DFT results

Crystal & Symmetry & Functional & Minimum swap energy ΔE$_{swap}$ over pairs of unlike atoms [eV] \\
\hline
RuNiLiGe & Pnma, orthorhombic & PBEsol & 0.22 \\
ZrCu$_2$Te$_3$ & C2/m, monoclinic & r2SCAN+rVV10 & 2.01 \\
GaVRu$_2$ & Cmcm, orthorhombic & PBE & 0.26 \\